DFT-r2SCAN gives Rb2YPuO6 (Fm-3m) an electron effective mass m* of 13.00 m_e.
DFT-r2SCAN gives Ni5Ge2 (Cccm) a N_3d(E_F) of Ni in states/(eV·Ni atom) of 0.72, a N_4s(E_F) of Ge in states/(eV·Ge atom) of 0.060 and a N_4p(E_F) of Ge in states/(eV·Ge atom) of 0.28.
DFT-r2SCAN gives Ac2Cu2O5 (C2/m) a magnitude of the Cu spin magnetic moment with spin-orbit coupling of 0.46 μB.
DFT-HSE06 predicts that K2UW3O12 (R-3m) has a calculated spin-resolved band gap (one channel) of 3.79 eV.